First-principles data

rVV10 run on CeIn3 [Pm-3m, cubic] (remark: in its own antiferromagnetic order) finished: total magnetization = 0.00 μB per formula unit
r2SCAN meta-GGA run on nickel monoxide [P3m1, trigonal] (remark: another spin order may be lower) finished: total magnetization = 2.0 μB per formula unit
r2SCAN meta-GGA run on Rh3Co [Pm-3m] finished: total magnetization = 3.84 μB per formula unit
LDA+U run on wolframite-type nickel tungsten oxide (remark: not the ground state) finished: total magnetization = 2.00 μB per formula unit
DFT (PBE) run on HfCuIn [F-43m, cubic] finished: total magnetization = 0.00 μB per formula unit
r2SCAN meta-GGA run on calcium scandium oxide [Fd-3m, cubic] finished: total magnetization = 0.00 μB per formula unit
r2SCAN meta-GGA run on FeIr8 [I4/mmm, tetragonal] finished: total magnetization = 1.8 μB per formula unit
vdW-DF-C09 run on CoCu [Pm-3m, cubic] (remark: another spin order may be lower) finished: total magnetization = 1.43 μB per formula unit
DFT (PBEsol) run on PtSiS [Pca2_1, orthorhombic] finished: total magnetization = 0.00 μB per formula unit
r2SCAN meta-GGA run on PbHg6As2S2F6 [P3m1, trigonal] finished: total magnetization = 0.00 μB per formula unit
r2SCAN+rVV10 run on GaCH3Te [P3m1, trigonal] finished: total magnetization = 0.00 μB per formula unit
HSEsol run on KBaNbS4 [Pnma, orthorhombic] finished: total magnetization = 0.00 μB per formula unit